According to r²SCAN+rVV10, HgTe3 (space group Im-3m) has a plasma energy along the a direction of 7.32 eV, a plasma frequency ωp along b of 7.32 eV, a c-axis plasma energy ħω_p of 7.32 eV and a largest principal plasma frequency of 7.32 eV.